Computed values

Formula	Space group	Functional	Remark	Result
Hf<sub>4</sub>Co<sub>2</sub>NiPt	Pm, No. 6	MACE-MPA-0 (machine-learned potential)	-	volume of the unit cell (8 atoms) 134.7 Å³
MgHg<sub>2</sub>ZnTe<sub>4</sub>	R3m, No. 160	r2SCAN	-	volume of the unit cell (hexagonal axes) 799.4 Å³; number of atoms in the cell 24
U<sub>2</sub>Ru<sub>2</sub>Sn	P4/mbm, No. 127	PBEsol	-	volume of the unit cell (10 atoms) 191.6 Å³
OsClF3	P-1	r2SCAN+rVV10	-	volume of the unit cell 164.7 Å³; number of formula units Z 2
lanthanum scandium nitride LaScN2	Cmmm	r2SCAN	-	volume of the unit cell 363.1 Å³; number of formula units Z 6
PZT 50/50	P4mm, No. 99	r2SCAN+rVV10	-	volume of the unit cell 134.7 Å³; number of atoms in the cell 10
CuAu-ordered Ga2SbAs	P-4m2	PBE	-	volume of the unit cell (4 atoms) 107.7 Å³
FeAg<sub>6</sub>Al<sub>2</sub>	I4/mmm, No. 139	r2SCAN	-	volume of the unit cell 284.0 Å³; number of atoms in the cell 18
Ge<sub>4</sub>F<sub>4</sub>IBr<sub>3</sub>	Cm, No. 8	r2SCAN+rVV10	-	volume of the unit cell 544.4 Å³; number of atoms in the cell 24
Ca<sub>2</sub>OTe	P4/nmm, No. 129	PET-OMAD-S (machine-learned potential)	-	volume of the unit cell (Z = 2) 177.3 Å³
MnTiBr<sub>6</sub>	R-3, No. 148	r2SCAN	-	volume of the unit cell (hexagonal axes, 24 atoms) 652.4 Å³
Li<sub>2</sub>BO<sub>2</sub>F	Pmc2<sub>1</sub>, No. 26	r2SCAN	-	volume of the unit cell 113.9 Å³; number of atoms in the cell 12; volume per atom 9.490 Å³
K<sub>2</sub>Hg<sub>3</sub>Sn<sub>2</sub>S<sub>8</sub>	Aea2, No. 41	optB86b-vdW	-	volume of the unit cell 1640 Å³; number of formula units Z 4
CaIrAl	Pbcm, No. 57	r2SCAN	-	volume of the unit cell 242.5 Å³; number of atoms in the cell 12; volume per atom 20.21 Å³
RbAuSeS	Pmc2<sub>1</sub>, No. 26	WC	-	volume of the unit cell 214.0 Å³; number of atoms in the cell 8
Co5Pd	P-3m1	PBEsol	-	volume of the unit cell 67.62 Å³; number of atoms in the cell 6
Y<sub>2</sub>AgCd	P4/mmm, No. 123	r2SCAN	-	volume of the unit cell 99.75 Å³; number of formula units Z 1
potassium metasilicate	Cmcm, No. 63	r2SCAN	-	volume of the unit cell 396.2 Å³; number of atoms in the cell 24
Pt2Ni2Pd	Cm	PBEsol	-	volume of the unit cell (Z = 2) 132.2 Å³
Ti<sub>2</sub>TaMn<sub>3</sub>	P4/mmm, No. 123	r2SCAN	-	volume of the unit cell 83.52 Å³; number of atoms in the cell 6
Ba<sub>2</sub>Cu<sub>2</sub>Cd<sub>2</sub>Te<sub>5</sub>	C2/m, No. 12	r2SCAN	-	volume of the unit cell 699.4 Å³; number of atoms in the cell 22
CdZn3Te4	Pm	PET-OMAD-S (machine-learned potential)	-	volume of the unit cell (8 atoms) 236.0 Å³
CaY<sub>2</sub>Br<sub>6</sub>	C2/m, No. 12	rev-vdW-DF2	-	volume of the unit cell 554.9 Å³; number of formula units Z 2; volume per atom 30.83 Å³
Sb2OSeS	P1	LDA	doubtful: the cells may differ in a second way, such as a distortion that only some of them made, so their differences needn't come from the stated change	volume of the unit cell 217.8 Å³; number of atoms in the cell 10; volume per atom 21.78 Å³
Co<sub>2</sub>CuAl<sub>2</sub>	R3m, No. 160	PBEsol	-	volume of the unit cell (hexagonal axes) 186.3 Å³; number of formula units Z 3
Cu8TiGe7O8N8	Cm	r2SCANh	-	volume of the unit cell (Z = 2) 858.2 Å³; volume per atom 13.41 Å³
greenockite (cadmium(II) sulfide)	-	SCAN	-	volume of the unit cell (4 atoms) 100.5 Å³
TiRu3Al2	Cmmm	PET-MAD-S 1.6 (machine-learned potential)	-	volume of the unit cell 163.9 Å³; number of formula units Z 2; volume per atom 13.66 Å³
BaSrCuAs<sub>2</sub>	Cmc2<sub>1</sub>, No. 36	LDA	-	volume of the unit cell (Z = 4) 524.0 Å³
V4I3Br5	Cm	r2SCAN+D3(BJ)	not the ground state	volume of the unit cell (24 atoms) 681.8 Å³
MoPd<sub>2</sub>Cu	I4/mmm, No. 139	MACE-MPA-0 (machine-learned potential)	-	volume of the unit cell 115.9 Å³; number of atoms in the cell 8; volume per atom 14.48 Å³
Li2IrCl6	Pnnm	r2SCAN	-	volume of the unit cell (Z = 2) 383.0 Å³; volume per atom 21.28 Å³